Computed values

* Ta3WOs (space group I4mm), (001) surface: r2SCAN meta-GGA E_surf 3.2 J/m2
* SrAl2Sb2O7 (space group R32), substitutional Te impurity at the Sb site (TeSb): HSE06 hybrid DFT transition level ε(+1/0) measured from the VBM 3.33 eV, donor ionization energy (+1/0) 1.05 eV, acceptor ionization energy (0/-1) 3.66 eV, transition level ε(0/-1) measured down from the CBM 0.71 eV, transition level ε(-1/-2) measured from the VBM 4.11 eV, transition level ε(-1/-2) measured down from the CBM 0.26 eV
* CaHf4N5 (space group R-3m): r2SCAN meta-GGA volume-specific absorption cross-section σ_abs/V of a small sphere in H₂O (400–700 nm) 52 μm²/μm³, volume-specific absorption cross-section σ_abs/V of a small sphere in H₂O (700–1350 nm) 2.4 μm²/μm³
* K4GeSe4 (space group P-43n), small hole polaron: r²SCAN+rVV10 self-trapping energy E_ST 0.50 eV, level position above the VBM 1.30 eV, lattice distortion energy 0.80 eV
* CdSnAs2 (space group Pna21): r²SCAN+rVV10 mass per unit volume 5.65 g/cm3, ΔE vs. competing phases 8 meV per atom, cohesive energy E_c 2.90 eV/atom [measured: CdSnAs2 (chalcopyrite, I-42d): density = 5.72 g/cm³]
* spinel Cu2GeO4: r2SCAN meta-GGA mean linear CTE at room temperature 8.4 ppm/°C, coefficient of thermal expansion at room temperature in the full quasiharmonic approximation 9.2 ppm/°C, Grüneisen parameter γ at room temperature 0.59, thermal pressure coefficient γ_V at room temperature 1.7 MPa/K, ΔV_ZP/V_static 0.46 % of volume, equilibrium volume at room temperature 10.92 Å³ per atom
* CrB-type ScSi: DFT (PBEsol) volume per atom 18 Å³ per atom
* Sc3Si5/Si(100) contact, with Mo segregated at the interface: r²SCAN with HSE06 band edges (remark: this method failed its lab check) Schottky barrier Φ_n 0.03 eV, Schottky barrier Φ_p 1.09 eV
* (021) BiV47N24 surface (space group Cm): r2SCAN meta-GGA E_surf 2.5 J/m2
* Ba2SrAu (space group P4/mmm): BEEF-vdW formation enthalpy -0.4 eV/atom
* RuC (space group F-43m): r²SCAN+rVV10 calculated direct band gap 1.19 eV
* NiRhTaO6 (space group P42nm): r²SCAN+U and HSE06 frequency of the most intense IR-active phonon 544 cm⁻¹, intensity of the strongest IR band 4534 km/mol, total infrared absorption intensity 18611 km/mol, maximum polar LO phonon wavenumber 819 cm⁻¹
* Au2CdSnSe4 (space group I-42m): HISS volume per atom 27 Å³ per atom
* GePbC2 (space group P3m1), pressure: 1 GPa: r²SCAN+rVV10 lattice parameter a 3.278 Å, cell parameter along the c axis 25.90 Å, mass per unit volume 8.375 g/cm3, ⟨d_NN⟩ 2.000 Å, shortest C nearest-neighbour distance 1.523 Å, maximum first-shell C–neighbour separation r_max 2.293 Å
* Cd2AlPO2 (space group Cmc21): r2SCAN meta-GGA mass per unit volume 5.144 g/cm3, ⟨d_NN⟩ 2.035 Å, lattice parameter a 10.22 Å, b-axis length 6.449 Å, cell parameter along the c axis 6.169 Å, mean separation ⟨d⟩ between phosphorus and its 2 closest neighbors 2.347 Å
* KSH (space group P21/m): r2SCAN meta-GGA number of 3p electrons per potassium atom in filled states 6.0, occupied K 3p band center relative to the valence band maximum -12.62 eV, number of 1s electrons per hydrogen atom in filled states 0.8, occupied H 1s band center relative to the valence band maximum -6.81 eV, number of 3p electrons per sulfur atom in filled states 5.0, occupied S 3p band center relative to the valence band maximum -1.23 eV